DFT results

## Ba3MgS4 in Pm-3m
r2SCAN results
remark: doubtful: it includes the strain energy of another functional's geometry
energy of mixing from MgS and BaS in the Fm-3m structure: 241.5 meV/atom